formula; symmetry; case; method; remark; result
SrMg2In2; I4/mmm, No. 139; -; DFT (r2SCAN); -; "imaginary dielectric function ε_2 (interband only) at 0.5 eV 24; imaginary dielectric function ε_2 (interband only) at 0.75 eV 16; imaginary dielectric function ε_2 (interband only) at 1 eV 13; imaginary dielectric function ε_2 (interband only) at 1.25 eV 11; imaginary dielectric function ε_2 (interband only) at 1.5 eV 24; imaginary dielectric function ε_2 (interband only) at 2 eV 18"
Ti5In6; Immm, No. 71; -; DFT (r2SCAN); -; "shear modulus G 41.3 GPa; elastic modulus 106 GPa; Poisson ratio 0.29; ρ 6.98 g/cm^3; bulk modulus (K) 84.4 GPa"
Hf2Ti2P5; C2/m, No. 12; -; DFT-PBEsol; -; V/N 17.6 Å³/atom
ordered LiMg0.5Zn0.5Sb; P-4m2, No. 115; -; DFT-PBEsol; -; wavenumber of the lowest-lying optical phonon at the Brillouin zone centre (negative if imaginary) 59.24 cm^-1
CaCu2Si2; I4/mmm, No. 139; -; DFT (r2SCAN); -; formation energy per atom -0.43 eV per atom
C7H16AgN3O4; P-1, No. 2; -; r2SCAN + spin-orbit coupling; -; "valence-band spin splitting 0.00 meV; spin-splitting coefficient α_VB 0.00 eV Å; conduction-band spin splitting Δ_c 0.00 meV; coefficient α of the linear-in-k spin splitting in the conduction band 0.00 eV Å"
TlYS2; R-3m, No. 166; hole transport; HSE06 + spin-orbit coupling; -; "highest power factor normalised by the relaxation time at 300 K 2.8 ×10¹⁰ W/(m K² s); highest power factor normalised by the relaxation time at 600 K 7.6 ×10¹⁰ W/(m K² s); highest power factor normalised by the relaxation time at 900 K 14 ×10¹⁰ W/(m K² s)"
HfTaCAs; P-6m2, No. 187; -; DFT (r2SCAN); -; V/N 14.9 Å³/atom
ordered Sr0.5Ca0.5HfO3; Pmc21, No. 26; -; DFT (r2SCAN); signs depend on the cell's orientation; "frequency-doubling coefficient d31 -0.24 pm/V; frequency-doubling coefficient d33 -0.10 pm/V; frequency-doubling coefficient d32 0.00 pm/V"
Ti4VN5; C2/m, No. 12; -; DFT (r2SCAN); -; total magnetic moment per atom 0.00 μ_B/atom
Bi3Te4; Cmmm, No. 65; -; r2SCAN+rVV10; -; "average QTAIM charge of Bi 0.68 e; average QTAIM charge of Te -0.51 e"
BaAu2AlGa; Pmm2; -; vdW-DF2; -; electronic DOS in a window of about ±0.2 eV centered on the Fermi energy 0.602 states/eV per atom